- monoclinic Cu7Ca3Si4 [C2/m]: r2SCAN nearest neighbours (Cu–Si) 2.36 Å, nearest neighbours (Ca–Cu) 2.93 Å
- rhombohedral In2Al5As4Bi3 [R3m]: SCAN+rVV10 (remark: doubtful: it includes the strain energy of another functional's geometry) energy of formation -0.21 eV per atom